Simulation summary

r²SCAN+rVV10 shifted to the HSE06 gap gives Sr4CeTh3P8 [R-3m] a calculated offset of the absorption onset above the band gap of 0.17 eV, a direct optical absorption onset E_onset at 10 μm⁻¹ of 1.29 eV, an absorption coefficient at 589 nm from direct transitions of 24 per μm and an ideal solar conversion efficiency of a 0.5 micron thick PV cell without phonon-assisted absorption of 27.3 %.

r²SCAN shifted to the HSE06 gap predicts that Na3Cr3TiSe8 [R-3m] has a calculated offset of the absorption onset above the band gap of 0.13 eV, a direct optical absorption onset E_onset at 10 μm⁻¹ of 1.32 eV, an absorption coefficient at 589 nm from direct transitions of 8.7 per μm and an ideal solar conversion efficiency of a 0.5 micron thick PV cell without phonon-assisted absorption of 28.3 %.

r²SCAN shifted to the HSE06 gap predicts that BaMoON2 [C2221] has a calculated offset of the absorption onset above the band gap of 0.23 eV, a direct optical absorption onset E_onset at 10 μm⁻¹ of 2.71 eV, an absorption coefficient at 589 nm from direct transitions of 1.1 per μm and an ideal solar conversion efficiency of a 0.5 micron thick PV cell without phonon-assisted absorption of 18.9 %.

r²SCAN shifted to the HSE06 gap gives SnRuTe [P21/c] a calculated offset of the absorption onset above the band gap of 0.51 eV, a direct optical absorption onset E_onset at 10 μm⁻¹ of 1.31 eV, an absorption coefficient at 589 nm from direct transitions of 25 per μm and an ideal solar conversion efficiency of a 0.5 micron thick PV cell without phonon-assisted absorption of 14.4 %.